DFT results

formula & space group & method & valence band DOS mass [m_0] & valence band effective density of states Nv at 300 K [cm^-3] & splitting between the top valence band and the next same-spin band [eV] \\
\hline
chromium rhenium oxide CrRe2O8 & C2/m & r2SCAN+U+rVV10 & 9.8 & 7.7e+20 & 1.59 \\